{"compound": "RhNb3Ti4", "space_group": "Pmmm", "method": "r²SCAN", "resistivity times mean free path along worst axis [×10⁻¹⁶ Ω m²]": 16.5}
{"compound": "AuAgLa6", "space_group": "I4/mmm", "method": "r²SCAN", "resistivity times mean free path along worst axis [×10⁻¹⁶ Ω m²]": 106}
{"compound": "YZrIn6", "space_group": "P4/mmm", "method": "r²SCAN", "resistivity times mean free path along worst axis [×10⁻¹⁶ Ω m²]": 16.9}
{"compound": "In4Rh2Sc5", "space_group": "Pbam", "method": "r²SCAN", "resistivity times mean free path along worst axis [×10⁻¹⁶ Ω m²]": 35.0}
{"compound": "Sn2Ir2Sr", "space_group": "I4/mmm", "method": "r²SCAN", "resistivity times mean free path along worst axis [×10⁻¹⁶ Ω m²]": 13.7}
{"compound": "GaNbTi2", "space_group": "Cmcm", "method": "r²SCAN", "resistivity times mean free path along worst axis [×10⁻¹⁶ Ω m²]": 15.6}
{"compound": "Cu2Bi5O12", "space_group": "C2/m", "method": "r²SCAN+U", "resistivity times mean free path along worst axis [×10⁻¹⁶ Ω m²]": 113, "spin polarisation of current [%]": -100}
{"compound": "Ag2SrTeSe4", "space_group": "Imma", "method": "r²SCAN+rVV10", "resistivity times mean free path along worst axis [×10⁻¹⁶ Ω m²]": 97.7}
{"compound": "Zr3Ta2Ge3", "space_group": "P63/mcm", "method": "r²SCAN", "resistivity times mean free path along worst axis [×10⁻¹⁶ Ω m²]": 32.6}
{"compound": "Mo6V5Zr", "space_group": "Immm", "method": "r²SCAN", "resistivity times mean free path along worst axis [×10⁻¹⁶ Ω m²]": 9.68}
{"compound": "AgSrO2", "space_group": "P4/mmm", "method": "r²SCAN", "resistivity times mean free path along worst axis [×10⁻¹⁶ Ω m²]": 775}
{"compound": "NbO2 (niobium(IV) oxide)", "space_group": "P-1", "method": "r²SCAN", "resistivity times mean free path along worst axis [×10⁻¹⁶ Ω m²]": 147}